Q: What does r2SCAN with spin–orbit coupling give for Cd1 In4 P4 S1 (R3m) (remark: The undoped crystal's own electrons and holes change the coefficient by 10 μV/K or more up to 10¹⁸ per cm³ at 900 K, and the second set's often at heavier doping and lower temperature too. Those values hang on the gap, and on giving electrons and holes the same relaxation time. r2SCAN usually makes a gap too narrow. HSE06 gives these bands a gap of 1.28 eV)?
A: The intrinsic S at 600 K is -609 uV/K and the intrinsic S at 900 K is -405 uV/K.

Q: What does HSE06 with spin–orbit coupling give for Cr1 Ga4 (Im-3m)?
A: The intrinsic S at room temperature is 22 uV/K, the intrinsic S at 600 K is 28 uV/K and the intrinsic S at 900 K is 23 uV/K.

Q: What does r2SCAN with spin–orbit coupling give for As1 Ta1 (I4_1md) (remark: The undoped crystal's own electrons and holes change the coefficient by 10 μV/K or more up to 10²⁰ per cm³ at 300 K, up to 10²⁰ at 600 K and up to 10²¹ at 900 K, and the second set's often at heavier doping and lower temperature too. Those values, of which some even have their sign reversed, hang on the overlap, and on giving electrons and holes the same relaxation time. r2SCAN can close a real gap. HSE06 gives these bands no gap)?
A: The intrinsic Seebeck coefficient along the a axis at room temperature is 12 uV/K, the intrinsic Seebeck coefficient along the a axis at 600 K is -9 uV/K, the intrinsic Seebeck coefficient along the a axis at 900 K is -15 uV/K, the Seebeck coefficient Sc of the undoped material at room temperature is -33 uV/K, the Seebeck coefficient Sc of the undoped material at 600 K is -57 uV/K and the Seebeck coefficient Sc of the undoped material at 900 K is -57 uV/K.

Task: estimate the HSE06 with spin–orbit coupling result for Ge1 Pt1 Se4 (C2/m).
Answer: intrinsic S at 600 K 231 uV/K and intrinsic S at 900 K 155 uV/K